When Ti4N3H (Pm-3m) is calculated with r²SCAN, the M_tot per f.u. is 0.00 Bohr magnetons.

We ran r2SCAN+rVV10 on NaFePdF6 (#149) and found that its M_tot per f.u. is 3.00 Bohr magnetons.

When Pd2GaSb (#187) is calculated with LDA, the M_tot per f.u. is 0.00 Bohr magnetons.

When CoMn2S4 (#12) is calculated with r²SCAN, the M_tot per f.u. is 5.00 Bohr magnetons.

We ran r2SCAN+U+rVV10 on Bi2CuCoO6 (#12) and found that its M_tot per f.u. is 0.00 Bohr magnetons.

When Sr14C38P7 (#147) is calculated with r²SCAN, the M_tot per f.u. is 0.00 Bohr magnetons.

When Na2NiFeO4 (#10) is calculated with r2SCAN+U (remark: the magnetic order is undecided), the M_tot per f.u. is 6.0 Bohr magnetons.

We ran r²SCAN on Ba2Nb2O5N (Cmcm) and found that its M_tot per f.u. is 0.00 Bohr magnetons.

When Hg2GeF6 (#160) is calculated with r²SCAN, the M_tot per f.u. is 0.00 Bohr magnetons.

We ran r²SCAN on Sr4Mn4Sn3Ge (#107) (remark: not the ground state) and found that its M_tot per f.u. is 17.91 Bohr magnetons.

When Rh6PbGeAs3 (P-6m2) is calculated with r²SCAN, the M_tot per f.u. is 0.00 Bohr magnetons.

We ran HSEsol on B2 YRh (#221) and found that its M_tot per f.u. is 0.00 Bohr magnetons.

When K4Nb3O8(OH)2 (#38) is calculated with r²SCAN, the M_tot per f.u. is 0.00 Bohr magnetons.

When CsAcSiS4 (#19) is calculated with HSEsol, the M_tot per f.u. is 0.00 Bohr magnetons.

We ran r2SCAN+rVV10 on LiLa3Ti4O12 (Cm) (remark: the magnetic order is undecided) and found that its M_tot per f.u. is 0.00 Bohr magnetons.

We ran r²SCAN on LiAlSi2N4 (#82) and found that its M_tot per f.u. is 0.00 Bohr magnetons.

We ran r²SCAN on BaGaIrO6 (#149) and found that its M_tot per f.u. is 0.00 Bohr magnetons.

When AlCoRhNi (#47) is calculated with LDA (remark: another spin order may be lower), the M_tot per f.u. is 1.47 Bohr magnetons.

We ran HSE06 on barium zincate (BaZnO2) (#152) and found that its M_tot per f.u. is 0.00 Bohr magnetons.

When ZrSnTe (#129) is calculated with HSEsol, the M_tot per f.u. is 0.00 Bohr magnetons.

When CoIn3 (#136) is calculated with r2SCAN+rVV10, the M_tot per f.u. is 0.00 Bohr magnetons.

We ran r²SCAN on Mn4NbGa3 (#139) (remark: another spin order may be lower) and found that its M_tot per f.u. is 12.06 Bohr magnetons.

When Cs2Na2Te (P63/mmc) is calculated with PBE, the M_tot per f.u. is 0.00 Bohr magnetons.

When berthierite (FeSb2S4) is calculated with vdW-DF-cx, the M_tot per f.u. is 0.00 Bohr magnetons.

When Ca2Zr3O8 (#12) is calculated with r²SCAN, the M_tot per f.u. is 0.00 Bohr magnetons.

We ran r2SCAN0 on trirutile cobalt tantalate (remark: in its own antiferromagnetic order) and found that its M_tot per f.u. is 0.00 Bohr magnetons.

When Cu4I3Br (I-42m) is calculated with r²SCAN, the M_tot per f.u. is 0.00 Bohr magnetons.

We ran r²SCAN on Sc8C4N (#166) and found that its M_tot per f.u. is 1.09 Bohr magnetons.

When perovskite calcium hafnate is calculated with r2SCAN+rVV10, the M_tot per f.u. is 0.00 Bohr magnetons.

When CaZrMoO6 (#18) is calculated with PBE, the M_tot per f.u. is 0.00 Bohr magnetons.

When CaAu12 (#139) is calculated with r²SCAN, the M_tot per f.u. is 0.00 Bohr magnetons.

When Mg7Zn2As2Te6 (#164) is calculated with r2SCAN+rVV10, the M_tot per f.u. is 0.00 Bohr magnetons.